First-principles data

According to LDA against the same mixture relaxed again, InMnHf<sub>2</sub> in P4/mmm, tetragonal (compare: mixture) has a LDA decomposition energy (compound minus competing-phase mixture) of 20 meV/atom.
According to r2SCAN, PdBaTeO<sub>6</sub> in P312, trigonal (600 K) has a κ-weighted median phonon group velocity for transport along the most conductive direction of 2.0 km/s and a median heat-carrier lifetime in the most thermally conductive direction of 4.6 ps.